DFT results

- elpasolite dipotassium sodium hexafluoroaluminate: r2SCAN+rVV10 net moment per formula unit 0.00 μB
- NdCuGa<sub>3</sub> intermetallic in #107: LDA+U (remark: other calculations of this phase find no net moment) net moment per formula unit 3.07 μB
- NiCu3As2 in P4mm: r²SCAN net moment per formula unit 0.00 μB
- Hf<sub>7</sub>O<sub>10</sub>F<sub>8</sub> in #10: HSE net moment per formula unit 0.00 μB
- FeRh<sub>5</sub>Ga<sub>4</sub> intermetallic in #123: BEEF-vdW (remark: other calculations of this phase find no net moment) net moment per formula unit 4.01 μB
- rhombohedral antimony triselenide in #166: r2SCAN+rVV10 net moment per formula unit 0.00 μB
- cesium zinc chromium sulfide Cs<sub>2</sub>ZnCrS<sub>4</sub> in #70: r2SCAN+rVV10 net moment per formula unit 0.00 μB
- YTiWO<sub>5</sub>N in #33: HSEsol net moment per formula unit 0.00 μB
- ClKO4SZn in P4/n: GGA-PBEsol net moment per formula unit 0.00 μB
- Ta2CS2 in R3m: r2SCAN+rVV10 net moment per formula unit 0.00 μB
- neodymium indium antimonide NdInSb<sub>2</sub> in #63: r2SCAN+rVV10 (remark: 4f moments left out) net moment per formula unit 0.00 μB
- VHfS<sub>2</sub>Se<sub>2</sub> in #164: revTPSS (remark: another spin order may be lower) net moment per formula unit 1.12 μB